First-principles data

trigonal Ag2Zn [P-3m1]
functional: r²SCAN
formation energy relative to the convex hull: 31 meV per atom
crystal binding energy relative to isolated atoms: 2.41 eV per atom
DOS at E_F: 0.28 per eV per atom
bare electronic specific heat coefficient γ: 1.95 mJ/(mol K²)
density ρ: 9.57 g/cm3

hexagonal BaHfAs2 [P6_3/mmc]
functional: r²SCAN+rVV10
formation energy relative to the convex hull: 0.0 meV per atom
crystal binding energy relative to isolated atoms: 5.05 eV per atom
DOS at E_F: 0.15 per eV per atom
bare electronic specific heat coefficient γ: 1.40 mJ/(mol K²)
density ρ: 7.43 g/cm3
formation energy E_f calculated with spin–orbit coupling (SOC): -1.295 eV per atom